Calculated properties

According to r2SCAN meta-GGA, Mo2NiRh in Pmmn, no. 59 has an energy above hull of 24 meV/atom, a cohesive energy of 5.43 eV/atom, a states at Fermi level of 0.62 per eV per atom, an unenhanced Sommerfeld coefficient of 5.88 mJ/(mol K²) and a density of 10.71 g/cm³.
At the r2SCAN meta-GGA level, Th3Ga2 in P4/mbm shows an energy above hull of 29 meV/atom, a cohesive energy of 5.16 eV/atom, a states at Fermi level of 1.01 per eV per atom, an unenhanced Sommerfeld coefficient of 11.85 mJ/(mol K²), a density of 10.2 g/cm³ and a formation energy with spin-orbit coupling of -0.471 eV/atom.
According to r2SCAN meta-GGA, Y2TaC2 in C2/c, no. 15 has an energy above hull of 0.0 meV/atom, a cohesive energy of 6.85 eV/atom, a states at Fermi level of 0.39 per eV per atom, an unenhanced Sommerfeld coefficient of 4.60 mJ/(mol K²), a density of 7.34 g/cm³ and a formation energy with spin-orbit coupling of -0.567 eV/atom.
According to r2SCAN+rVV10, Y6Te2Se in C2/m, no. 12 has an energy above hull of 34 meV/atom, a cohesive energy of 4.90 eV/atom, a states at Fermi level of 0.55 per eV per atom, an unenhanced Sommerfeld coefficient of 11.70 mJ/(mol K²), a density of 5.73 g/cm³ and a formation energy with spin-orbit coupling of -1.143 eV/atom.
According to r2SCAN+U, Ce4CBr4Cl in C2/m, no. 12 has an energy above hull of 5 meV/atom, a states at Fermi level of 0.28 per eV per atom, an unenhanced Sommerfeld coefficient of 6.5 mJ/(mol K²) and a density of 5.31 g/cm³.
According to r2SCAN+rVV10, Sn2BiTe in I41/amd, no. 141 has an energy above hull of 63 meV/atom, a cohesive energy of 3.07 eV/atom, a states at Fermi level of 0.46 per eV per atom, an unenhanced Sommerfeld coefficient of 4.36 mJ/(mol K²), a density of 7.68 g/cm³ and a formation energy with spin-orbit coupling of -0.068 eV/atom.
According to r2SCAN meta-GGA, ordered Sr0.5Ca0.5AgZn in P-3m1, no. 164 has an energy above hull of 29 meV/atom, a cohesive energy of 2.37 eV/atom, a states at Fermi level of 0.52 per eV per atom, an unenhanced Sommerfeld coefficient of 3.69 mJ/(mol K²) and a density of 5.43 g/cm³.
According to r2SCAN meta-GGA, Ba4MgSn3O12 in Im-3m, no. 229 has an energy above hull of 85 meV/atom, a cohesive energy of 5.06 eV/atom, a states at Fermi level of 0.51 per eV per atom, an unenhanced Sommerfeld coefficient of 24.2 mJ/(mol K²), a density of 6.56 g/cm³ and a formation energy with spin-orbit coupling of -2.369 eV/atom.
According to r2SCAN meta-GGA, LaPtGaAl2 in I4mm, no. 107 has an energy above hull of 0.0 meV/atom, a cohesive energy of 4.92 eV/atom, a states at Fermi level of 0.48 per eV per atom, an unenhanced Sommerfeld coefficient of 5.65 mJ/(mol K²), a density of 7.57 g/cm³ and a formation energy with spin-orbit coupling of -0.985 eV/atom.
According to r2SCAN meta-GGA, LaPtAu2 in C2/c, no. 15 has an energy above hull of 22 meV/atom, a cohesive energy of 4.97 eV/atom, a states at Fermi level of 0.33 per eV per atom, an unenhanced Sommerfeld coefficient of 3.12 mJ/(mol K²), a density of 13.95 g/cm³ and a formation energy with spin-orbit coupling of -0.837 eV/atom.
At the r2SCAN meta-GGA level, Pd2Pt5Bi in Pbam, no. 55 shows an energy above hull of 61 meV/atom, a cohesive energy of 4.90 eV/atom, a states at Fermi level of 0.88 per eV per atom, an unenhanced Sommerfeld coefficient of 16.64 mJ/(mol K²), a density of 17.84 g/cm³ and a formation energy with spin-orbit coupling of 0.005 eV/atom.
At the r2SCAN meta-GGA level, Ti5InBi2 in I4/mcm, no. 140 shows an energy above hull of 24 meV/atom, a cohesive energy of 4.03 eV/atom, a states at Fermi level of 0.82 per eV per atom, an unenhanced Sommerfeld coefficient of 15.52 mJ/(mol K²), a density of 8.23 g/cm³ and a formation energy with spin-orbit coupling of -0.201 eV/atom.
According to r2SCAN meta-GGA, Y3NiSn5 in P-62m, no. 189 has an energy above hull of 107 meV/atom, a cohesive energy of 4.26 eV/atom, a states at Fermi level of 0.63 per eV per atom, an unenhanced Sommerfeld coefficient of 13.41 mJ/(mol K²), a density of 6.94 g/cm³ and a formation energy with spin-orbit coupling of -0.562 eV/atom.
At the r2SCAN meta-GGA level, Mg2Co5GaB2 in P4/mbm, no. 127 shows an energy above hull of 16 meV/atom, a cohesive energy of 4.41 eV/atom, a states at Fermi level of 0.40 per eV per atom, an unenhanced Sommerfeld coefficient of 9.4 mJ/(mol K²) and a density of 6.85 g/cm³.
At the r2SCAN meta-GGA level, Hf6CrSb2 in P-62m, no. 189 shows an energy above hull of 24 meV/atom, a cohesive energy of 5.56 eV/atom, a states at Fermi level of 0.53 per eV per atom, an unenhanced Sommerfeld coefficient of 11.25 mJ/(mol K²), a density of 11.98 g/cm³ and a formation energy with spin-orbit coupling of -0.369 eV/atom.
According to r2SCAN meta-GGA, Sc2RuPdC in P4/mmm, no. 123 has an energy above hull of 100 meV/atom, a cohesive energy of 5.83 eV/atom, a states at Fermi level of 0.48 per eV per atom, an unenhanced Sommerfeld coefficient of 5.70 mJ/(mol K²) and a density of 6.55 g/cm³.